MACE-MPA-0 (machine-learned potential) run on CeMgPO (space group R-3m) finished: shear modulus (Hill average) = 46.57 GPa, Young's modulus (Hill average) = 117.0 GPa, elastic constant C11 = 129.1 GPa, elastic constant C12 = 50.21 GPa, elastic constant C13 = 53.25 GPa, elastic constant C33 = 148.7 GPa
PET-OMat-S (machine-learned potential) run on tetragonal HfMnGa (space group I4mm) finished: shear modulus (Hill average) = 63.29 GPa, Young's modulus (Hill average) = 168.2 GPa, elastic constant C11 = 236.6 GPa, elastic constant C12 = 121.3 GPa, elastic constant C13 = 134.7 GPa, elastic constant C33 = 220.7 GPa
r2SCAN run on trigonal In2Ga2PSb3 (space group P3m1) finished: shear modulus (Hill average) = 25.30 GPa, Young's modulus (Hill average) = 64.97 GPa, elastic constant C11 = 82.09 GPa, elastic constant C12 = 36.52 GPa, elastic constant C13 = 25.77 GPa, elastic constant C33 = 112.8 GPa
PET-OMat-S (machine-learned potential) run on Ag2Te2S (space group C2/m) finished: shear modulus (Hill average) = 7.91 GPa, Young's modulus (Hill average) = 22.29 GPa, Poisson's ratio (Hill average) = 0.410, longitudinal speed of sound in a polycrystal = 2.939 km/s, transverse speed of sound in a polycrystal = 1.150 km/s, elastic Debye temperature = 127.9 K
MACE-MPA-0 (machine-learned potential) run on tetragonal Ta8MnFeP2 (space group P4/m), superlattice, 2/2 stacking finished: shear modulus (Hill average) = 96.39 GPa, Young's modulus (Hill average) = 257.9 GPa, Poisson's ratio (Hill average) = 0.338, longitudinal speed of sound in a polycrystal = 5.258 km/s, transverse speed of sound in a polycrystal = 2.603 km/s, elastic Debye temperature = 346.9 K
PET-MAD-S 1.6 (machine-learned potential) run on NbMoAs2 (space group Pc), 2 + 2 superlattice finished: shear modulus (Hill average) = 93.89 GPa, Young's modulus (Hill average) = 235.8 GPa, Poisson's ratio (Hill average) = 0.256, longitudinal speed of sound in a polycrystal = 5.856 km/s, transverse speed of sound in a polycrystal = 3.355 km/s, elastic Debye temperature = 432.8 K
MACE-MPA-0 (machine-learned potential) run on orthorhombic ordered YIn1.5Al1.5 (space group Pmmm) finished: shear modulus (Hill average) = 38.05 GPa, Young's modulus (Hill average) = 94.06 GPa, Poisson's ratio (Hill average) = 0.236, longitudinal speed of sound in a polycrystal = 4.426 km/s, transverse speed of sound in a polycrystal = 2.602 km/s, elastic Debye temperature = 305.2 K
r2SCAN run on monoclinic barium platinate (BaPtO3) (space group C2/m) finished: shear modulus (Hill average) = 30.82 GPa, Young's modulus (Hill average) = 82.38 GPa, Poisson's ratio (Hill average) = 0.337, longitudinal speed of sound in a polycrystal = 3.910 km/s, transverse speed of sound in a polycrystal = 1.941 km/s, elastic Debye temperature = 260.4 K